Computed values

- MgZnSe2 (Cm): PBE+D4 volume of the unit cell 396.0 Å³, number of formula units Z 4
- trigonal NiCuPb2 (P-3m1): DFT (PBEsol) unit cell volume 76.72 Å³, number of formula units Z 1
- monoclinic Cs2BeO2 (C2/m): MACE-MPA-0 (machine-learned potential) volume of the unit cell (20 atoms) 489.0 Å³, volume per atom 24.45 Å³
- PbMg(SO4)2 (C2/m): DFT (r2SCAN) unit-cell volume (Z = 2) 319.2 Å³, volume per atom 13.30 Å³
- LaNiPdSbAs (P4/nmm): DFT (r2SCAN) conventional cell volume 198.5 Å³, number of formula units Z 2
- Cs2CuF4 (I4/mmm): DFT (r2SCAN) volume of the conventional unit cell 264.1 Å³, number of formula units Z 2
- tetragonal RbClF2 (P4/mmm): r2SCAN+rVV10 conventional cell volume (4 atoms) 85.24 Å³
- CuCr2O4 (I41/amd): r2SCAN+rVV10 conventional cell volume 278.0 Å³, number of atoms in the cell 28
- V4Mo3 (I4/mmm): DFT (PBEsol) cell volume 194.6 Å³, number of formula units Z 2
- rhombohedral Sr3Bi2O8 (R-3m): DFT (r2SCAN) unit cell volume (hexagonal axes) 658.5 Å³, number of formula units Z 3
- tetragonal Na2SrSnTe4 (I-42m): DFT (r2SCAN) conventional cell volume 523.2 Å³, number of formula units Z 2
- monoclinic RuCu4Al5 (C2/m): DFT (r2SCAN) volume of the conventional unit cell 279.4 Å³, number of atoms in the cell 20